Calculated properties

Within vdW-DF3-opt2, YNiGe₃ (Cmmm, orthorhombic) is found to have a cell volume V (20 atoms) of 358.2 Å³ and a volume per atom of 17.91 Å³.
germanium difluoride (GeF₂) (P4₁2₁2, tetragonal) was studied in PET-MAD-S 1.6 (machine-learned potential), where its unit cell volume (Z = 4) equals 200.4 Å³.
NaRh2B2 (P6222) was studied in DFT (r2SCAN), where its unit cell volume (Z = 3) equals 209.1 Å³.
Within hybrid DFT (HSE06), LaRh (P2₁/m, monoclinic) is found to have a conventional cell volume of 94.03 Å³ and a number of atoms in the cell of 4.
SnCdO₂ (Imma, orthorhombic) was studied in rev-vdW-DF2, where its unit cell volume equals 278.0 Å³, its number of formula units Z equals 4 and its volume per atom equals 17.38 Å³.
Ca₃STe₂ (P6₃/mmc, hexagonal) was studied in PET-OMat-S (machine-learned potential), where its cell volume V (12 atoms) equals 355.8 Å³ and its volume per atom equals 29.65 Å³.
Within MACE-MPA-0+D3(BJ) (machine-learned potential), bismuth chloride (BiCl₃) (Pmmn, orthorhombic) is found to have a cell volume of 225.4 Å³, a number of atoms in the cell of 8 and a volume per atom of 28.17 Å³.
Within hybrid DFT (HSE06), Mg₂PbSiAs₄ (I4̄, tetragonal) is found to have a unit-cell volume (Z = 2) of 418.8 Å³.
Within DFT (r2SCAN), CaCu₃(P₂O₇)₂ (P2₁/c, monoclinic) is found to have a unit cell volume of 492.8 Å³ and a number of atoms in the cell of 44.
B2 ZrCo (Pm-3m) was studied in AM05, where its conventional cell volume equals 30.78 Å³, its number of atoms in the cell equals 2 and its volume per atom equals 15.39 Å³.
HfSeS (P3m1) was studied in vdW-DF2, where its volume of the unit cell (Z = 2) equals 158.7 Å³.
Within PET-OMat-S+D3(BJ) (machine-learned potential), wurtzite gallium nitride (P6₃mc, hexagonal) is found to have a unit cell volume of 46.06 Å³ and a number of atoms in the cell of 4.
Within PET-OMAD-S (machine-learned potential), Cu₃AsS₄ (Pc, monoclinic) is found to have a unit cell volume (16 atoms) of 284.3 Å³.
K₄Au₇Ge₂ (R3̄m, rhombohedral) was studied in DFT (r2SCAN), where its cell volume V (hexagonal axes) equals 1028 Å³ and its number of atoms in the cell equals 39.
Within MACE-MPA-0 (machine-learned potential), LaIrRhO₆ (P312, trigonal) (remark: not the ground state) is found to have a conventional cell volume of 124.6 Å³, a number of formula units Z of 1 and a volume per atom of 13.84 Å³.
BePbPAs (I2₁2₁2₁, orthorhombic) was studied in DFT-PBEsol, where its unit cell volume equals 346.8 Å³ and its number of formula units Z equals 4.
Within DFT (LDA), Pb₂NBr (R3̄m, rhombohedral) is found to have a cell volume V (hexagonal axes) of 264.9 Å³, a number of atoms in the cell of 12 and a volume per atom of 22.08 Å³.
Within DFT (r2SCAN), La₄CuMn₃P₃O₄Te (P4/nmm, tetragonal) is found to have a cell volume V of 601.3 Å³ and a number of formula units Z of 2.
Within r²SCAN+rVV10, C5H9NO5Rh (P-1) is found to have a volume of the unit cell of 393.1 Å³, a number of formula units Z of 2 and a volume per atom of 9.360 Å³.
Within DFT (r2SCAN), RuMoCN (Amm2, orthorhombic) is found to have a unit cell volume of 160.9 Å³, a number of atoms in the cell of 16 and a volume per atom of 10.05 Å³.
AgSnCrSe₃ (Cmcm, orthorhombic) was studied in DFT (r2SCAN), where its volume of the conventional unit cell equals 567.7 Å³, its number of formula units Z equals 4 and its volume per atom equals 23.65 Å³.
Within DFT-PBEsol, FeMg₆Ge₂ (P6̄2m, hexagonal) is found to have a unit cell volume (Z = 1) of 164.9 Å³ and a volume per atom of 18.32 Å³.
W₂Mo₃Si₃ (Ibam, orthorhombic) was studied in DFT-PBEsol, where its unit cell volume equals 450.6 Å³ and its number of formula units Z equals 4.
VGa (Cmcm, orthorhombic) was studied in r²SCAN+SOC, where its unit cell volume (8 atoms) equals 111.3 Å³.